Calculated properties

Calculations on CsMnCl4 (C2/m) with HSE06 yield a highest Mn on-site moment magnitude within atom-centered spheres of 3.63 μ_B. With HSE06, we obtain for Ni₂O(SO₄) (No. 12) a highest Ni on-site moment magnitude within atom-centered spheres of 1.70 μ_B and a highest O on-site moment magnitude within atom-centered spheres of 0.20 μ_B. With HSE06, we obtain for BaFe2IrO6(O2) (C2/m) a highest Fe on-site moment magnitude within atom-centered spheres of 3.81 μ_B, a highest Ir on-site moment magnitude within atom-centered spheres of 1.09 μ_B and a highest O on-site moment magnitude within atom-centered spheres of 0.10 μ_B. Calculations on KOsO₄ (No. 88) with HSE06 yield a highest Os on-site moment magnitude within atom-centered spheres of 0.32 μ_B.